Calculated properties

| compound | space group | functional | remark | result |
|---|---|---|---|---|
| Cr-Co compound CrCo3 | Pm-3m | LAK | - | cell volume 42.60 Å³; number of formula units Z 1 |
| indium gallium selenide (InGaSe2) | R3m | DFT-LDA | - | volume of the conventional unit cell (hexagonal axes) 309.3 Å³; number of formula units Z 3 |
| alpha-Zn2BaAs2 | Pnma | r²SCAN | - | conventional cell volume (Z = 4) 463.4 Å³ |
| zinc cobalt molybdenum oxide (Zn11CoMo12O48) | C2 | r2SCAN+U | - | cell volume 5067 Å³; number of atoms in the cell 144; volume per atom 35.19 Å³ |
| calcium gallium nitride (Ca4Ga2N) | I4_1/amd | PET-OMAD-S (machine-learned potential) | - | cell volume V (28 atoms) 627.0 Å³ |
| Li10N3Br | P-6m2 | r²SCAN | - | unit cell volume 180.6 Å³; number of atoms in the cell 14 |
| Li-Zr-Cu compound LiZrCu4 | F-43m | r²SCAN | - | unit cell volume (24 atoms) 331.6 Å³; volume per atom 13.82 Å³ |
| strontium calcium tin oxide (SrCa3Sn4O12) | Pm | r²SCAN | - | volume of the unit cell 252.2 Å³; number of formula units Z 1 |
| sodium thallium oxide (NaTlO2) | R-3m | GGA-PBEsol | - | conventional cell volume (hexagonal axes, 12 atoms) 161.9 Å³; volume per atom 13.49 Å³ |
| NiAs2O | P21/m | r²SCAN | - | conventional cell volume 149.0 Å³; number of formula units Z 2 |
| Mn3ZnN | Pm-3m | SCAN | not the ground state; doubtful | volume of the unit cell (Z = 1) 60.73 Å³ |
| strontium chromium osmium oxide (Sr2CrOsO6) | R-3 | r2SCAN+rVV10 | - | unit cell volume (hexagonal axes) 352.5 Å³; number of atoms in the cell 30 |